{"formula": "Hf5TiN6", "sg": "P4/mmm", "xc": "MACE-MPA-0 (machine-learned potential)", "volume of the conventional unit cell (12 atoms) [Å³]": 136.6}
{"formula": "WMoS4", "sg": "Pmma", "xc": "GFN1-xTB (tight binding)", "cell volume V [Å³]": 207.9, "number of atoms in the cell": 12, "volume per atom [Å³]": 17.32}
{"formula": "Sr₃AuIn₃", "sg": "C2/m", "xc": "DFT-r2SCAN", "volume of the unit cell [Å³]": 892.4, "number of atoms in the cell": 28}
{"formula": "PdNi₂AgIn₆", "sg": "Pm", "xc": "DFT-r2SCAN", "volume of the unit cell (Z = 1) [Å³]": 193.9}
{"formula": "InAlPSb", "sg": "P-4m2", "xc": "PBE0", "cell volume V (8 atoms) [Å³]": 216.9}
{"formula": "In₂AlGaSe₄", "sg": "C2", "xc": "rev-vdW-DF2", "conventional cell volume [Å³]": 423.9, "number of formula units Z": 2}
{"formula": "K3PCl6", "sg": "Fm-3m", "xc": "DFT-r2SCAN", "conventional cell volume [Å³]": 1197, "number of formula units Z": 4, "volume per atom [Å³]": 29.93}
{"formula": "MgZrZnSn", "sg": "Pmmm", "xc": "SOGGA", "volume of the conventional unit cell (Z = 1) [Å³]": 75.91, "volume per atom [Å³]": 18.98}
{"formula": "Sr₂CuAu₃Ge₄", "sg": "P-4m2", "xc": "DFT-r2SCAN", "cell volume V (10 atoms) [Å³]": 208.3}
{"formula": "cubic zirconia", "sg": "Fm-3m", "xc": "DFT-PBEsol", "volume of the conventional unit cell (Z = 4) [Å³]": 129.9}
{"formula": "FeBiO₄", "sg": "Cmmm", "xc": "DFT-PBEsol", "remark": "doubtful", "volume of the conventional unit cell (12 atoms) [Å³]": 142.1}
{"formula": "Ru3Co2Si5", "sg": "R-3m", "xc": "DFT-r2SCAN", "unit-cell volume (hexagonal axes, Z = 3) [Å³]": 354.9, "volume per atom [Å³]": 11.83}
{"formula": "Al₂GeSe", "sg": "P-4m2", "xc": "r²SCAN+rVV10", "unit-cell volume [Å³]": 94.16, "number of formula units Z": 1}
{"formula": "Hf₂ZrMoN₄", "sg": "P4mm", "xc": "DFT-PBE", "cell volume [Å³]": 91.81, "number of formula units Z": 1}
{"formula": "AgAlSTe", "sg": "Cc", "xc": "DFT-PBEsol", "unit-cell volume [Å³]": 398.2, "number of formula units Z": 4}
{"formula": "CsCl-type AlRu", "xc": "r²SCAN+SOC", "cell volume [Å³]": 26.54, "number of formula units Z": 1}
{"formula": "KIrS₂", "sg": "P-3m1", "xc": "PET-MAD-S 1.6 (machine-learned potential)", "volume of the conventional unit cell (Z = 1) [Å³]": 81.20}
{"formula": "RuMo2Al", "sg": "Fm-3m", "xc": "DFT (LDA)", "volume of the conventional unit cell (Z = 4) [Å³]": 229.7}
{"formula": "KIn₃S₄", "sg": "I422", "xc": "r²SCAN+rVV10", "unit cell volume (16 atoms) [Å³]": 396.0}
{"formula": "sodium hydride", "sg": "Fm-3m", "xc": "DFT-PBEsol", "cell volume V [Å³]": 109.1, "number of atoms in the cell": 8}
{"formula": "body-centered cubic niobium", "xc": "DFT-PBE", "unit cell volume [Å³]": 36.13, "number of atoms in the cell": 2, "volume per atom [Å³]": 18.07}
{"formula": "Sc₆HfZrO₂", "sg": "Cm", "xc": "optPBE-vdW", "unit cell volume (20 atoms) [Å³]": 381.7}
{"formula": "TlPbYF₆", "sg": "P4₂nm", "xc": "DFT-r2SCAN", "unit cell volume [Å³]": 364.7, "number of formula units Z": 2}
{"formula": "Mg2CdZnO4", "sg": "P4/mmm", "xc": "DFT (LDA)", "volume of the unit cell [Å³]": 82.58, "number of atoms in the cell": 8, "volume per atom [Å³]": 10.32}